First-principles data

formula  space group  functional  result  experiment
AlOCl  Pmmn  r2SCAN+rVV10  vibrational entropy at 100 K 11.1 J/(mol K); vibrational entropy at 200 K 33.0 J/(mol K); vibrational entropy at 298 K 53.1 J/(mol K); vibrational entropy at 600 K 97.5 J/(mol K); vibrational entropy at 1000 K 133.8 J/(mol K)  AlOCl (phase not stated): standard entropy = 13 cal/(mol K) (298 K)
L12 TiPd3  Pm-3m  PBEsol+DMFT  Sommerfeld coefficient γ 3.992 mJ/(mol K²)  -
tetragonal SrPd4Au2  I4/mmm  DFT (r2SCAN)  energy above the ground-state hull 77 meV/atom; cohesive energy of the solid 3.94 eV per atom; Fermi-level density of states 0.32 per eV per atom; bare Sommerfeld coefficient 5.25 mJ/(mol K²); ρ 11.74 g/cm3; formation enthalpy with spin-orbit coupling -0.374 eV per atom  -
cubic CoIn4  Pm-3m  DFT-PBEsol  lowest optical-branch frequency at the BZ center (negative for an imaginary mode) 40.43 cm-1; mean linear thermal expansivity at 300 K 11.19 10⁻⁶/K; Grüneisen parameter at 300 K 1.280; molar heat capacity at constant pressure and 300 K 123.50 J/(mol K); standard entropy at 298.15 K 246.00 J/(mol K)  -